| Compound | Space group | Method | Result |
|---|---|---|---|
| orthorhombic Rh2MgSm2 | Immm, No. 71 | r2SCAN | cell volume 216.2 Å³; number of formula units Z 2 |
| monoclinic Se2PtS6 | C2/m, No. 12 | rVV10 | cell volume (18 atoms) 388.0 Å³ |
| tetragonal MgBaAsCl | P4/nmm, No. 129 | vdW-DF-cx | cell volume 214.2 Å³; number of formula units Z 2 |
| orthorhombic Ta2InSe2S2 | Imm2, No. 44 | r2SCAN | cell volume (Z = 2) 323.4 Å³ |
| tetragonal AlZn2AgO4 | I-42m, No. 121 | HSE06 | cell volume 195.7 Å³; number of formula units Z 2; volume per atom 12.23 Å³ |
| orthorhombic carnegieite AlNaSiO4 | - | r2SCAN | cell volume (Z = 8) 735.3 Å³; volume per atom 13.13 Å³ |
| monoclinic BiCa2Cs2Sb | P2_1/m, No. 11 | r2SCAN+rVV10 | cell volume 479.5 Å³; number of atoms in the cell 12; volume per atom 39.96 Å³ |
| tetragonal TiAg2MgS4 | I-4, No. 82 | HSE06 | cell volume (Z = 2) 366.9 Å³ |
| orthorhombic MnHPO4·H2O | Ama2, No. 40 | PBEsol | cell volume (Z = 4) 388.0 Å³ |
| RuCoNiPt2Al5 | Amm2 | PBE | cell volume (20 atoms) 267.2 Å³ |
| SiS2-type beryllium dichloride | - | PBE+D3(BJ) | cell volume 264.1 Å³; number of formula units Z 4 |
| orthorhombic PNbO4 | Cmmm, No. 65 | r2SCAN | cell volume (12 atoms) 113.6 Å³; volume per atom 9.467 Å³ |
| triclinic W6Ti7O30 | P1, No. 1 | r2SCAN+U | cell volume 1057 Å³; number of atoms in the cell 86 |
| tetragonal SnPbCs2Br6 | P4/mmm, No. 123 | PBEsol | cell volume 394.7 Å³; number of atoms in the cell 10 |
| orthorhombic AlCu6Ti5 | Immm, No. 71 | r2SCAN | cell volume 336.9 Å³; number of atoms in the cell 24 |
| tetragonal CuNb2Hf | P4/mmm, No. 123 | WC | cell volume (Z = 1) 68.28 Å³; volume per atom 17.07 Å³ |
| cubic CrV | Fd-3m, No. 227 | OFR2 | cell volume (16 atoms) 192.3 Å³ |
| rhombohedral B2CN2 | R3m, No. 160 | r2SCAN | cell volume (hexagonal axes, Z = 6) 175.8 Å³ |
| orthorhombic SnGe2O6 | C222, No. 21 | MACE-MPA-0 (machine-learned potential) | cell volume 337.4 Å³; number of formula units Z 2 |
| triclinic C4H5NO4Se | P-1, No. 2 | MACE-MPA-0+D3(BJ) (machine-learned potential) | cell volume (30 atoms) 338.7 Å³ |
| monoclinic Mg3Hg2Se3Te2 | Cm, No. 8 | HSE06 | cell volume 602.4 Å³; number of formula units Z 2; volume per atom 30.12 Å³ |
| hexagonal disodium disulfide (NaS) | P-6m2, No. 187 | LDA | cell volume (4 atoms) 83.67 Å³ |
| orthorhombic magnesium difluoride (MgF2) | Cmce, No. 64 | PBEsol | cell volume 149.7 Å³; number of atoms in the cell 12 |
| monoclinic Hf3Sc2YN6 | C2/m, No. 12 | r2SCAN | cell volume (24 atoms) 286.6 Å³ |